Computed values

| Crystal | Space group | Functional | Remark | Result |
|---|---|---|---|---|
| HfPtS₄ | P2/m, monoclinic | r²SCAN+D3(BJ) | - | volume of the conventional unit cell 123.5 Å³; number of atoms in the cell 6 |
| BaPtWO₆ | P312, trigonal | vdW-DF-C09 | - | volume of the conventional unit cell (Z = 1) 137.2 Å³ |
| BiInSe₃ | R3m, rhombohedral | vdW-DF3-opt2 | - | volume of the conventional unit cell (hexagonal axes) 405.5 Å³; number of formula units Z 3 |
| Al2NP | P-3m1 | LDA | - | volume of the conventional unit cell 45.39 Å³; number of atoms in the cell 4 |
| HfNI | P4/nmm, tetragonal | rev-vdW-DF2 | - | volume of the conventional unit cell (6 atoms) 129.7 Å³ |
| MnReAl₁₀ | Imm2, orthorhombic | PBEsol | - | volume of the conventional unit cell 347.1 Å³; number of formula units Z 2 |
| TiTaSiGe | Pmmm | rev-vdW-DF2 | - | volume of the conventional unit cell 127.4 Å³; number of atoms in the cell 8 |
| HfPd₄Au₃ | P4/mmm, tetragonal | r²SCAN | - | volume of the conventional unit cell (8 atoms) 130.7 Å³ |
| Ti₈MoWIr₆ | I4/mmm, tetragonal | MACE-MPA-0 (machine-learned potential) | - | volume of the conventional unit cell 486.5 Å³; number of formula units Z 2 |
| Bi2InGaO6 | P-6m2 | SevenNet-0+D3(BJ) (machine-learned potential) | - | volume of the conventional unit cell (10 atoms) 145.5 Å³ |
| mu-Ta₇Fe₆ | - | MACE-MPA-0 (machine-learned potential) | - | volume of the conventional unit cell (hexagonal axes, Z = 3) 573.6 Å³ |
| Ti₃BN | Pnma, orthorhombic | r²SCAN | - | volume of the conventional unit cell 233.0 Å³; number of atoms in the cell 20; volume per atom 11.65 Å³ |
| CuTaF₈ | P2₁, monoclinic | r²SCAN+rVV10 | - | volume of the conventional unit cell (Z = 2) 257.8 Å³ |
| cubic Ag₃PO₄ | - | PBEsol | - | volume of the conventional unit cell 213.0 Å³; number of formula units Z 2 |
| KCaAsO₄·8H₂O | Amm2, orthorhombic | r²SCAN+rVV10 | - | volume of the conventional unit cell 575.4 Å³; number of formula units Z 2; volume per atom 9.280 Å³ |
| CaFe2O4-type SrIn₂O₄ | - | HSE06 | - | volume of the conventional unit cell 370.4 Å³; number of atoms in the cell 28 |
| YScZr₆Cu₄ | I4mm, tetragonal | r²SCAN+D3(BJ) | - | volume of the conventional unit cell (Z = 2) 467.5 Å³ |
| Cd2Mg2STe2Se | Amm2 | r²SCAN | - | volume of the conventional unit cell 477.6 Å³; number of formula units Z 2; volume per atom 29.85 Å³ |
| Nb₃InSn | P2₁/m, monoclinic | r²SCAN | - | volume of the conventional unit cell (Z = 2) 193.6 Å³ |
| CuAl₄ | R3̄m, rhombohedral | HSE06 | - | volume of the conventional unit cell (hexagonal axes) 229.2 Å³; number of atoms in the cell 15; volume per atom 15.28 Å³ |
| AuCuGa₂Te₃Se | Cm, monoclinic | PET-MAD-S 1.6+D3(BJ) (machine-learned potential) | - | volume of the conventional unit cell 428.0 Å³; number of atoms in the cell 16; volume per atom 26.75 Å³ |
| Li₄Ga₂Si₂O₉ | P1, triclinic | r²SCAN | - | volume of the conventional unit cell (Z = 1) 184.3 Å³; volume per atom 10.84 Å³ |
| double perovskite Cs₂NaInBr₆ | - | r²SCAN+rVV10 | - | volume of the conventional unit cell (Z = 4) 1348 Å³ |
| TiGeO₄ | I4̄m2, tetragonal | LDA | - | volume of the conventional unit cell (12 atoms) 129.9 Å³; volume per atom 10.82 Å³ |
| Sb₂Si₃S₉ | P6₃/m, hexagonal | PBEsol | - | volume of the conventional unit cell (Z = 2) 707.8 Å³ |
| rock-salt UO | - | PBE | - | volume of the conventional unit cell (Z = 4) 114.6 Å³ |
| LuAlTa₂O₈ | Imm2, orthorhombic | PET-OMat-S (machine-learned potential) | - | volume of the conventional unit cell (24 atoms) 282.2 Å³ |
| Rb₄PtPdC₄ | P3̄m1, trigonal | PET-MAD-S 1.6 (machine-learned potential) | - | volume of the conventional unit cell 259.4 Å³; number of formula units Z 1; volume per atom 25.94 Å³ |
| Sn | Cmcm, orthorhombic | r²SCAN | doubtful: it relaxed to a cell whose proportions differ from the given one's by over 8% | volume of the conventional unit cell 113.4 Å³; number of atoms in the cell 4 |
| tetragonal GeAs | - | PBEsol | - | volume of the conventional unit cell 79.89 Å³; number of atoms in the cell 4; volume per atom 19.97 Å³ |
| LuGe₇Te₂ | P3̄m1, trigonal | r²SCAN | - | volume of the conventional unit cell (Z = 2) 526.6 Å³ |
| Ta3Ga2 | P4/mbm | PBE | - | volume of the conventional unit cell (10 atoms) 167.5 Å³; volume per atom 16.75 Å³ |